We ran r2SCAN meta-GGA on strontium molybdate (Cmcm) (300 K) and found that its median free path ℓ of the phonons that carry heat is 12 nm, its median v$_{g}$ (heat carriers) is 2.9 km s⁻¹ and its median phonon scattering time for heat-carrying modes is 4.1 ps.
We ran r2SCAN with spin–orbit coupling on FeNi$_{4}$Pt (Cmmm) and found that its magnetic anisotropy constant K is 2.82 MJ/m³, its magnetocrystalline energy is 0.25 meV per magnetic atom, its μ₀H_K is 6.5 T, its magnetic hardness parameter κ is 1.71, its BH_max limit is 241 kJ/m³ and its spin magnetization μ₀M is 1.10 T.
We ran r2SCAN meta-GGA on Y$_{3}$Sc$_{2}$Al$_{3}$ (Immm) (remark: metallic, and in good metals electrons carry most of the heat) and found that its B/G is 1.59, its longitudinal sound velocity is 5.55 km s⁻¹, its transverse sound velocity is 3.25 km s⁻¹, its average speed of sound is 3.60 km s⁻¹, its characteristic Debye temperature Θ is 372 K and its minimum lattice thermal conductivity is 0.81 W/mK.
When Fe$_{2}$AlSi$_{2}$ (P$\bar{3}$m1) is calculated with GGA-PBEsol, the average volume per atom is 12.2 Å^3/atom.
We ran r2SCAN with HSE06 band edges on a S vacancy defect in BaPt$_{2}$S$_{3}$ (P4$_{1}$2$_{1}$2) (8b site (0.17, 0.26, 0.75), under growth conditions most favorable to the defect) (remark: further charges may be stable) and found that its ΔH$_{f}$ (E$_{F}$ = E$_{VBM}$ + E$_{g}$/2) is 1.67 eV.
We ran r2SCAN+rVV10 on SrCa2Po3 (Immm) and found that its energy separation ΔE to the next valence band is 0.00 eV.
When AlPdAu$_{6}$ (I4/mmm) is calculated with r2SCAN meta-GGA, the average volume per atom is 16.8 Å^3/atom.
We ran r2SCAN shifted to the HSE06 gap on Pb2PaVO6 (P21/c) and found that its static index of refraction (electronic only) is 2.34, its ε$_{∞}$ is 5.49, its n at 589 nm is 2.44, its long-wavelength birefringence is 0.077, its 589 nm birefringence is 0.092 and its photon energy hν at the 1 per micron onset of direct absorption is 2.67 eV.
We ran r2SCAN meta-GGA on TaNbAu2 (Cmm2) and found that its hyperbolic window width is 0.00 eV and its ⟨ε$_{2}$^inter⟩ (800–2500 nm) is 31.
When RbYO$_{2}$ (P6$_{3}$/mmc) is calculated with LAK (remark: doubtful: it includes the strain energy of another functional's geometry), the formation energy is -3.03 eV/atom.
We ran r2SCAN meta-GGA on Ba3Sn (P63/m) and found that its formation energy is -0.52 eV/atom.
We ran r2SCAN meta-GGA on ζ-Cu$_{10}$Sn$_{3}$ (10$\bar{1}$1) (P6$_{3}$/m) (terminated by half a plane of Cu over Cu) and found that its vacuum work function is 4.45 eV.
When Zn4W4Mo3N14 (P-6m2) is calculated with r2SCAN meta-GGA, the shear modulus G is 145 GPa and the tensile modulus is 375 GPa.
We ran r2SCAN meta-GGA on La$_{3}$Zn$_{3}$Ge$_{2}$SbO$_{14}$ (P321) and found that its E_above_hull is 3 meV/atom, its E$_{coh}$ is 5.32 eV/atom, its ρ is 5.83 g/cc and its ΔE$_{f}$ with SOC is -2.440 eV/atom.
We ran r2SCAN meta-GGA on Ti$_{5}$NbZn$_{2}$ (I4/mmm) and found that its ⟨ε$_{2}$^inter⟩ (800–2500 nm) is 38.
We ran r2SCAN meta-GGA on LiAc(SO$_{4}$)$_{2}$ (P$\bar{3}$m1) and found that its electric field gradient V$_{zz}$ at Li is 0.064 ×10²¹ V/m², its Li-site field-gradient asymmetry parameter is 0.00, its size of the Li NMR quadrupolar coupling C$_{Q}$ is 0.061 MHz, its highest pure quadrupole resonance frequency of lithium is 0.031 MHz, its electric field gradient V$_{zz}$ at Ac is -46.5 ×10²¹ V/m² and its Ac-site field-gradient asymmetry parameter is 0.00.
When BaRh$_{3}$GeB (Cmcm) is calculated with r2SCAN meta-GGA, the absorption cross section per unit volume of a small sphere in water from 400 to 700 nm is 16 μm²/μm³ and the absorption cross section per unit volume of a small sphere in water from 700 to 1350 nm is 5.0 μm²/μm³.
We ran r2SCAN meta-GGA on C$_{10}$H$_{7}$BrClNO (P$\bar{1}$) and found that its r²SCAN energy gap without spin-orbit interaction is 2.77 eV.
We ran r2SCAN meta-GGA on UAu2 (P6/mmm) and found that its closest Au–Au contact distance is 2.77 angstrom and its closest U–U contact distance is 3.15 angstrom.
When Al incorporated on the Ga site in a-GaO (atomic ratio Ga:O = 40:60) is calculated with HSE06 hybrid DFT (remark: this method failed its lab check; a learned potential made the glass; the carrier often lies away from the defect), the σ of ε(+1/0) − E$_{VBM}$ over sites is 0.18 eV.
We ran r2SCAN meta-GGA on Zr$_{2}$PtGa$_{8}$ (P4/mmm) and found that its intraband plasma frequency is 4.75 eV, its rms band velocity at the Fermi level is 7.33 ×10⁵ m/s, its ρ$_{0λ}$ product is 16.8 ×10⁻¹⁶ Ω m², its minimum plasma energy ħω_p is 3.38 eV, its Drude plasma energy (maximum over directions) is 5.31 eV and its resistivity–mean free path product along the best axis is 13.7 ×10⁻¹⁶ Ω m².
We ran r2SCAN meta-GGA on the 99Ru Mössbauer effect in AgCuRuO$_{4}$ (Imma) and found that its Ru Mössbauer shift δ (w.r.t. Ru metal) is -0.08 mm/s, its electric quadrupole interaction parameter eQV_zz for ruthenium is -0.44 mm/s, its electric field gradient V$_{zz}$ at Ru is -5.69 ×10²¹ V/m² and its Ru-site field-gradient asymmetry parameter is 0.86.
We ran DD-RSH-CAM on Lu incorporated on the La sublattice in LiLa$_{2}$FeO$_{6}$ (R$\bar{3}$) (12.5% Lu doping) (remark: not the ground state) and found that its computed largest gap near E$_{F}$ is 1.873 eV, its computed HOMO-LUMO gap is 1.873 eV, its net spin magnetization integrated over the cell is 12 μ_B and its largest on-site spin moment is 3.449 μ_B.
When half-Heusler TmPtSb (300 K) is calculated with r2SCAN meta-GGA, the 50% thermal conductivity accumulation frequency is 57 cm^-1 and the 90% thermal conductivity accumulation frequency is 128 cm^-1.